First-principles data

r²SCAN predicts that Rb4Pd2SeS3 (Cm) has a unit cell volume of 545.5 Å³ and a number of formula units Z of 2.

r2SCAN+rVV10 gives NH4N5 (Pcca) a unit cell volume of 360.0 Å³, a number of formula units Z of 4 and a volume per atom of 9.000 Å³.

r²SCAN predicts that CaYN3 (Cm) has a unit cell volume (10 atoms) of 136.6 Å³.

PBEsol gives BaInGeH (P3m1) a unit cell volume of 91.47 Å³ and a number of atoms in the cell of 4.